DFT results

1. MoFe4 (space group I4/m): GGA-PBEsol atomic volume 11.8 Å³ per atom
2. AuGa3O6 (space group P2/m): r²SCAN atomic volume 11.7 Å³ per atom